Simulation summary

compound & space group & theory & remark & result \\
\hline
Cd$_3$Cu$_2$ZnO$_6$ & C2 & BLYP & doubtful: the run may have ended in a false, metastable or unconverged electronic or spin state & magnetic moment 0.00 μB per formula unit \\
LiMoOBrF$_4$ & P1 & rev-vdW-DF2 & - & net magnetic moment 0.00 μB/formula unit \\